First-principles data

formula; symmetry; functional; remark; result
GaAl3N3As; Cm; PET-OMat-S (machine-learned potential); -; volume of the unit cell (16 atoms) 214.8 Å³
Pt2Sb3Te; P-3m1; r²SCAN+rVV10; -; unit cell volume (Z = 2) 287.3 Å³
D88 Zr5Si3; -; PBE; -; "unit cell volume 309.1 Å³; number of formula units Z 2; volume per atom 19.32 Å³"
Pt2Ge; Fm-3m; r²SCAN; -; unit cell volume (Z = 4) 198.4 Å³
Ga2LaSr; Amm2; WC; -; "volume of the unit cell 226.0 Å³; number of formula units Z 2"
Ac2ZnO2; I4/mmm; r²SCAN; -; "cell volume V 245.8 Å³; number of formula units Z 2"
Sn2Pt3Ca; P6/mmm; r²SCAN; -; "unit-cell volume 122.9 Å³; number of formula units Z 1"
Mo3Ta4; I4/mmm; r²SCAN; -; "volume of the conventional unit cell 236.3 Å³; number of formula units Z 2"
Bi4MgS7; C2/m; r²SCAN+rVV10; -; "volume of the unit cell 584.4 Å³; number of atoms in the cell 24"
rock-salt TiC; Fm-3m; MACE-MPA-0 (machine-learned potential); -; unit cell volume (8 atoms) 81.32 Å³
AlAu3; Imm2; PET-OMat-S (machine-learned potential); doubtful: it relaxed to a cell whose proportions differ from the given one's by over 8%; "cell volume V 140.1 Å³; number of formula units Z 2; volume per atom 17.52 Å³"
Ag3CsSe2; C2/m; HSE06; -; unit cell volume (Z = 4) 647.9 Å³
NiRh2LaB; P4/mmm; TM; -; "unit cell volume 73.19 Å³; number of formula units Z 1; volume per atom 14.64 Å³"
Cd2SeTe; P3m1; Stillinger-Weber (force field); -; "cell volume 122.9 Å³; number of formula units Z 1"
Ti2SrBaO6; Cm; rigid-ion Morse (force field); doubtful; "volume of the unit cell 249.0 Å³; number of atoms in the cell 20"
Pd2NpSi2; I4/mmm; r²SCAN; -; unit cell volume (10 atoms) 174.1 Å³
SrSn2N2; R-3m; LDA; doubtful: it relaxed to a cell whose proportions differ from the given one's by over 8%; "cell volume (hexagonal axes) 269.5 Å³; number of atoms in the cell 15"
CdI2-type SiS2; -; r²SCAN+D4; -; "cell volume V 54.79 Å³; number of atoms in the cell 3; volume per atom 18.26 Å³"
Cs2SiCl6; Fm-3m; r²SCAN+rVV10; -; "cell volume V 1026 Å³; number of atoms in the cell 36; volume per atom 28.49 Å³"
AuV3N; Pm-3m; PBEsol; -; volume of the unit cell (5 atoms) 60.30 Å³
chalcopyrite InAgTe2; -; r²SCAN; -; "cell volume V 545.5 Å³; number of formula units Z 4"
NbTa2CN2; Amm2; PET-OMat-S (machine-learned potential); -; "unit-cell volume 141.3 Å³; number of formula units Z 2"
YS2; C2/m; PET-OMat-S (machine-learned potential); -; volume of the conventional unit cell (12 atoms) 276.9 Å³
Y2SSeH2; P-3m1; r²SCAN; -; volume of the conventional unit cell (Z = 1) 95.65 Å³
WSnO5; Amm2; r²SCAN; -; unit cell volume (Z = 2) 194.9 Å³
Zn3Si; Pmm2; r²SCAN; -; "unit-cell volume 60.03 Å³; number of atoms in the cell 4"
Nb2Ni; Fmmm; AM05; -; conventional cell volume (Z = 4) 182.2 Å³
PdTiSi2; P2_1/m; PBEsol; -; "unit cell volume 117.9 Å³; number of atoms in the cell 8"
ScTeBr; Pmmn; r²SCAN+D4; -; "unit cell volume (6 atoms) 184.0 Å³; volume per atom 30.67 Å³"
SiC; P42/mnm; non-SCC DFTB (tight binding); -; "cell volume 89.93 Å³; number of formula units Z 4"
Ca2TeH2; I4/mmm; PET-MAD-S 1.6 (machine-learned potential); -; "volume of the conventional unit cell (Z = 2) 188.5 Å³; volume per atom 18.85 Å³"
anti-K2NiF4-type Ca4As2O; -; r²SCAN; -; cell volume (Z = 2) 318.5 Å³